| compound | space group | case | method | remark | effective mass of electrons [m0] |
|---|---|---|---|---|---|
| C₁₂H₈INO₂ | Fdd2 | - | r2SCAN+rVV10 | - | 4.40 |
| AlAgTeSe | I2₁2₁2₁ | - | r2SCAN+rVV10 | - | 0.18 |
| Sn₄CaSe₅ | Immm | - | r2SCAN+rVV10 | - | 0.20 |
| Ge₃SnO₆ | R3̄ | - | v2-sregTM | - | 0.68 |
| Ba₂SrTe₃ | P3̄m1 | - | LDA (VWN) | - | 0.37 |
| C₂₂H₁₂Se₄ | P1̄ | same cell size and shape as C₂₂H₁₂S₄ | r2SCAN+D3(BJ) | - | 1.72 |
| Mg₄BeSe₅ | I4̄ | - | r²SCAN | - | 0.21 |
| SrBiCuS2Se | Cmcm | - | GGA-PBEsol | - | 0.31 |
| Zn3Se2Te | I-4m2 | +3% uniaxial strain along [100], other dimensions held | WC+SOC | - | 0.06 |
| Ag₃SbI₂F₆ | C2/m | - | r²SCAN | - | 0.42 |
| Cr₃Na₃SiS₈ | R3̄m | - | r²SCAN | - | 0.89 |
| CsRb3P2Br10 | Pmm2 | - | r2SCAN+D3(BJ) | doubtful | 0.62 |
| C₁₂H₁₄N₂O | P2₁ | - | r2SCAN+rVV10 | - | 4.10 |
| TlSn2VBr8 | P-1 | - | r2SCAN+U+rVV10 | - | 5.00 |
| C10H24P2O4 | C2/m | +2% uniaxial strain along [001], other dimensions held | r2SCAN+D3(BJ) | - | 1.96 |
| Mg₂GeSiAs₄ | I4̄ | - | r²SCAN | - | 0.53 |